We ran r2SCAN on Y2Ni3Ga4Al (P-4m2) and found that its ε_2 at 0.5 eV excluding the intraband (Drude) term is 69, its ε_2 at 0.75 eV excluding the intraband (Drude) term is 45, its ε_2 at 1 eV excluding the intraband (Drude) term is 28, its ε_2 at 1.25 eV excluding the intraband (Drude) term is 21, its ε_2 at 1.5 eV excluding the intraband (Drude) term is 17 and its ε_2 at 2 eV excluding the intraband (Drude) term is 13. We ran r²SCAN+rVV10 on PbSnTeSe (R3m, rhombohedral) and found that its mean atomic volume is 30.4 Å^3/atom. When LiRh2Ga (Fm-3m) is calculated with r2SCAN, the Bader partial charge averaged over Li sites is 0.84 e, the Bader partial charge averaged over Rh sites is -0.68 e and the Bader partial charge averaged over Ga sites is 0.51 e. We ran r²SCAN+rVV10 shifted to the HSE06 gap on Tl3BiNp2S6 (C2/m) and found that its calculated absorption onset energy minus bandgap is 0.45 eV, its direct absorption onset at α = 10 μm⁻¹ is 2.67 eV, its α_direct at λ = 589 nm is 3.1 per μm and its ideal solar conversion efficiency of a 0.5 micron thick PV cell without phonon-assisted absorption is 18.9 %. When Sc3MnGa3Ge2 (P-62m) is calculated with r2SCAN, the worst-axis resistivity scaling figure of merit ρ_0 × λ is 36.6 ×10⁻¹⁶ Ω m². We ran r²SCAN+rVV10 on Fd-3m Si(111) on I41/a NbO2(101) and found that its shortest interatomic distance across the interface is 1.70 Å. When Mn₃Ni₅ (Cmmm, orthorhombic) is calculated with r2SCAN, the average interband ε₂ between 800 and 2500 nm is 39. When Mg₃CrN₄ (C2/m, monoclinic) is calculated with HLE16, the CBM effective mass is 1.27 mₑ. When electrons in MgOs3B4 (Cmcm) is calculated with HSE06+SOC, the thermopower S with 1e+18 carriers/cm³ at 900 K is -3 μV K⁻¹, the thermopower S with 1e+19 carriers/cm³ at 900 K is -3 μV K⁻¹, the thermopower S with 1e+20 carriers/cm³ at 900 K is -3 μV K⁻¹ and the thermopower S with 1e+21 carriers/cm³ at 900 K is 3 μV K⁻¹. We ran r2SCAN on a (112̄0)-oriented PuRu₃B₂ surface (P6/mmm, hexagonal) (top layer a half layer of Ru, then PuRuB₂) and found that its mean of the two principal surface stresses (tension positive) is -0.2 N/m. We ran r²SCAN+rVV10 on RbPaCl₆ (R3̄m, rhombohedral) and found that its chlorine electric field gradient (V_zz) is 3.92 ×10²¹ V/m², its EFG asymmetry parameter η at the Cl site is 0.57, its absolute value of the nuclear quadrupole coupling constant of chlorine is 7.75 MHz and its highest ν_NQR(Cl) is 4.08 MHz. When CuAlTe₂ (Pm, monoclinic) is calculated with r²SCAN+rVV10, the elastic tensor component C44 is 4.7 GPa, the elastic tensor component C55 is 12.3 GPa, the elastic tensor component C66 is 0.8 GPa, the elastic tensor component C15 is 4.0 GPa, the elastic tensor component C25 is -0.4 GPa and the elastic tensor component C35 is -0.5 GPa. When V₅Ir₄Pd (P4/mmm, tetragonal) is calculated with r2SCAN, the N_3d(E_F) of V in states/(eV·V atom) is 1.27, the N_5d(E_F) of Ir in states/(eV·Ir atom) is 0.47 and the N_4d(E_F) of Pd in states/(eV·Pd atom) is 0.16. When Li7FeN4 (P21/m) is calculated with r2SCAN, the DOS at the Fermi level is 0.17 per eV per atom. When neutral V_Y (next to 5 Se and 1 Si) in Y₅SiSe₄ (I4/m, tetragonal) (30-site supercell) is calculated with HSE06, the electronic density of states near the Fermi level (within about 0.4 eV) is 0.280 states/eV per atom. We ran r2SCAN on the (11-22) surface of YAs (P-6m2) and found that its specific surface energy is 0.91 J m⁻². When HfSnCl₆ (P3̄1c, trigonal) is calculated with r²SCAN+SOC, the SOC-induced valence-band spin splitting is 0.00 meV, the spin-splitting parameter α of the valence band is 0.00 eV Å, the magnitude of the conduction-band spin splitting is 0.00 meV and the conduction-band spin-splitting coefficient α is 0.00 eV Å. We ran HSE06 on NiP₃O₉ (P1̄, triclinic) and found that its calculated band gap is 1.57 eV. We ran r²SCAN+rVV10 with HSE06 band edges on P-3m1 Sb2Te(0001) on R-3c InF3(01-12) (remark: this method failed a lab check: a barrier's change between two metals on one substrate) and found that its electron barrier height is 0.752 eV and its hole barrier height is 5.69 eV. When CrCoRuAl (F4̄3m, cubic) is calculated with r2SCAN, the largest magnetic moment from the spin density integrated over an atomic sphere is 2.04 μ_B. We ran MACE-MPA-0 (machine-learned potential) on Nb₆MoRh (Pmmm, orthorhombic) and found that its Hill-averaged shear modulus G_H is 58.89 GPa, its Young's modulus (Voigt–Reuss–Hill average) is 162.6 GPa, its isotropic Poisson ratio (VRH) is 0.380, its v_L (polycrystal) is 5.801 km s⁻¹, its transverse sound velocity v_t of the polycrystalline aggregate is 2.550 km s⁻¹ and its Θ_D (elastic) is 331.2 K. When KNi₃(PO₄)(P₂O₇) (P2₁/c, monoclinic) is calculated with r²SCAN+U, the per-atom electron population of the occupied O(2p) states is 5.1 and the centre of gravity of the occupied O 2p states with respect to the top of the valence band is -3.33 eV. We ran r²SCAN+rVV10 on GdYO₂Br₂ (P4mm, tetragonal) and found that its Bader partial charge averaged over Gd sites is 2.10 e, its Bader partial charge averaged over Y sites is 2.19 e, its Bader partial charge averaged over O sites is -1.38 e and its Bader partial charge averaged over Br sites is -0.77 e. When Pt₅P₅HS₅Cl₂ (Cc, monoclinic) is calculated with r2SCAN, the total magnetic moment per atom is 0.00 μ_B/atom.